PET-MAD-S 1.6 (machine-learned potential) gives Ca3Zn2P4 (C2/m, monoclinic) a conventional cell volume (18 atoms) of 366.2 Å³.

PET-MAD-S 1.6 (machine-learned potential) predicts that rock-salt yttrium monoselenide has a unit cell volume of 191.2 Å³ and a number of atoms in the cell of 8.

MACE-MPA-0 (machine-learned potential) gives BST50 (BaSrTi2O6) (I4mm, tetragonal) a unit-cell volume (20 atoms) of 257.5 Å³.

MACE-MPA-0 (machine-learned potential) predicts that Mo2Ni (I4/mcm, tetragonal) has a cell volume V of 166.6 Å³, a number of atoms in the cell of 12 and a volume per atom of 13.88 Å³.

PBEsol predicts that Hf2InAl (I-4m2) has a unit-cell volume of 159.6 Å³, a number of atoms in the cell of 8 and a volume per atom of 19.95 Å³.

PBEsol gives Ba2PtNiSe6 (Fm-3m, cubic) a unit cell volume (Z = 4) of 947.5 Å³.

PBE gives Zr2Ta3N5 (R-3m) a volume of the conventional unit cell (hexagonal axes, Z = 3) of 338.9 Å³ and a volume per atom of 11.30 Å³.

vdW-DF-cx predicts that thorium oxysulfide (ThOS) (P4/nmm, tetragonal) has a cell volume (6 atoms) of 104.9 Å³.